Calculated properties

We ran HISS on TaZrSi [Fmmm, no. 69] and found that its cell volume V (24 atoms) is 413.5 Å³.